PBEsol with spin–orbit coupling run on VW2Mo (space group F-43m) finished: resistivity temperature coefficient α at 300 K = 0.39 % per K, 77 K resistivity = 0.49 uOhm cm, 8 nm wire resistivity at 300 K along the best of three axes = 16 uOhm cm, current-weighted electron mean free path at 300 K = 19 nm, Drude scattering time τ at 300 K = 21 fs, electronic contribution to the thermal conductivity at 300 K (Wiedemann–Franz law) = 150 W/m·K
PBEsol with spin–orbit coupling run on Ta2PdS6 (space group C2/m) finished: resistivity temperature coefficient α at 300 K = 0.37 % per K, 77 K resistivity = 12 uOhm cm, 8 nm wire resistivity at 300 K along the best of three axes = 37 uOhm cm, current-weighted electron mean free path at 300 K = 6.5 nm, Drude scattering time τ at 300 K = 13 fs, electronic contribution to the thermal conductivity at 300 K (Wiedemann–Franz law) = 9.1 W/m·K
r²SCAN run on LaIn3 (space group Pm-3m) finished: resistivity temperature coefficient α at 300 K = 0.34 % per K, 77 K resistivity = 3.9 uOhm cm, 8 nm wire resistivity at 300 K along the best of three axes = 34 uOhm cm, current-weighted electron mean free path at 300 K = 7.4 nm, Drude scattering time τ at 300 K = 7.6 fs, electronic contribution to the thermal conductivity at 300 K (Wiedemann–Franz law) = 40 W/m·K
r²SCAN run on LaMg3 (space group Fm-3m) finished: resistivity temperature coefficient α at 300 K = 0.36 % per K, 77 K resistivity = 3.5 uOhm cm, 8 nm wire resistivity at 300 K along the best of three axes = 38 uOhm cm, current-weighted electron mean free path at 300 K = 9.0 nm, Drude scattering time τ at 300 K = 14 fs, electronic contribution to the thermal conductivity at 300 K (Wiedemann–Franz law) = 37 W/m·K